Simulation summary

C14 TiCr2 in P63/mmc by r²SCAN => lattice constant a 4.855 Å, lattice constant c 7.784 Å, density 6.347 g/cm³, mean distance to the nearest neighbour 2.519 Å, shortest distance from Cr to its first shell of neighbours 2.381 Å, longest distance from Cr to its first shell of neighbours 2.841 Å; vs expt.: a = 4.932, c = 7.961 Å (MgZn2 type (C14), high-temperature form)
tetragonal Ag2HgO2 in P4_32_12, no. 96 by r2SCAN shifted to the HSE06 gap => theoretical onset above band gap 0.76 eV, onset of direct absorption at 10 per μm 2.81 eV, direct absorption at 589 nm 0.89 per μm, efficiency of an ideal solar cell 0.5 μm thick by direct absorption 15.6 %